Computed values

r²SCAN run on Ge2 O8 Pa1 Tb1 (I4̄m2) finished: mean Tb Bader volume = 13.0 Å³, mean Pa Bader volume = 14.8 Å³, mean Ge Bader volume = 8.0 Å³, mean O Bader volume = 14.4 Å³
r²SCAN run on Ga2 Ge1 Ni2 (P3̄m1) finished: mean Ni Bader volume = 12.3 Å³, mean Ga Bader volume = 14.2 Å³, mean Ge Bader volume = 15.3 Å³
r²SCAN run on Ca1 Ir2 Sc1 Zr1 (I4̄m2) finished: mean Ca Bader volume = 14.7 Å³, mean Sc Bader volume = 11.4 Å³, mean Zr Bader volume = 16.2 Å³, mean Ir Bader volume = 33.8 Å³
r²SCAN run on Li4Ra3P4 (Immm) finished: mean Li Bader volume = 4.1 Å³, mean Ra Bader volume = 31.1 Å³, mean P Bader volume = 39.7 Å³
r²SCAN run on Mg2 Si1 Sr1 Zn1 (I4mm) finished: mean Sr Bader volume = 20.4 Å³, mean Mg Bader volume = 8.8 Å³, mean Zn Bader volume = 37.0 Å³, mean Si Bader volume = 40.6 Å³
r²SCAN run on Al9 Co3 Y2 (Cmcm) finished: mean Y Bader volume = 15.1 Å³, mean Co Bader volume = 27.2 Å³, mean Al Bader volume = 11.7 Å³
r²SCAN run on Cu3AsSe4 (Pmn21) finished: mean Cu Bader volume = 14.9 Å³, mean As Bader volume = 19.4 Å³, mean Se Bader volume = 26.6 Å³
r2SCAN+rVV10 run on C₁₆H₂₂N₂O₄S (P1) finished: mean C Bader volume = 8.8 Å³, mean H Bader volume = 6.4 Å³, mean O Bader volume = 16.3 Å³, mean N Bader volume = 14.9 Å³, mean S Bader volume = 25.2 Å³
r²SCAN run on Nb2 Pd1 Rh1 (P4/mmm) finished: mean Nb Bader volume = 14.0 Å³, mean Rh Bader volume = 17.9 Å³, mean Pd Bader volume = 17.4 Å³
r²SCAN run on F1 In3 O4 (Cc) finished: mean In Bader volume = 12.1 Å³, mean O Bader volume = 14.3 Å³, mean F Bader volume = 14.1 Å³
r2SCAN+rVV10 run on ordered Ba₃PI₁.₅Cl₀.₅ (C2/m) finished: mean Ba Bader volume = 30.5 Å³, mean P Bader volume = 43.3 Å³, mean I Bader volume = 51.6 Å³, mean Cl Bader volume = 34.1 Å³
r²SCAN run on ordered Mg₁.₅Zn₂.₅Ga (C2/c) finished: mean Mg Bader volume = 7.5 Å³, mean Zn Bader volume = 21.1 Å³, mean Ga Bader volume = 22.1 Å³
r2SCAN+rVV10 run on At6 Eu1 Fr2 Li1 (Fm3̄m) finished: mean Fr Bader volume = 48.6 Å³, mean Li Bader volume = 4.1 Å³, mean Eu Bader volume = 20.3 Å³, mean At Bader volume = 57.7 Å³
r²SCAN run on Ge1 Ni2 Sb1 Ti2 (I4̄2d) finished: mean Ti Bader volume = 10.8 Å³, mean Ni Bader volume = 15.2 Å³, mean Ge Bader volume = 19.9 Å³, mean Sb Bader volume = 24.3 Å³
r2SCAN+rVV10 run on Ce1 Cl8 K2 (C2/m) finished: mean K Bader volume = 21.3 Å³, mean Ce Bader volume = 17.6 Å³, mean Cl Bader volume = 33.8 Å³
r²SCAN run on Pd3 Sc1 Zn2 (Cmmm) finished: mean Sc Bader volume = 9.8 Å³, mean Pd Bader volume = 18.4 Å³, mean Zn Bader volume = 12.6 Å³
r2SCAN+U+rVV10 run on RbMnICl2 (P21/m) finished: mean Rb Bader volume = 29.1 Å³, mean Mn Bader volume = 13.7 Å³, mean I Bader volume = 57.7 Å³, mean Cl Bader volume = 32.7 Å³
r²SCAN run on Bi4 Ti7 (C2/m) finished: mean Ti Bader volume = 14.3 Å³, mean Bi Bader volume = 33.8 Å³
r²SCAN run on Ga12 Pt7 Sr2 (P6̄) finished: mean Sr Bader volume = 17.6 Å³, mean Pt Bader volume = 23.6 Å³, mean Ga Bader volume = 13.9 Å³
r2SCAN+rVV10 run on LiCeBiS4 (Imma) finished: mean Li Bader volume = 4.2 Å³, mean Ce Bader volume = 18.4 Å³, mean Bi Bader volume = 21.5 Å³, mean S Bader volume = 34.0 Å³
r²SCAN run on Mn5 Rh3 (Cmmm) finished: mean Mn Bader volume = 11.6 Å³, mean Rh Bader volume = 18.0 Å³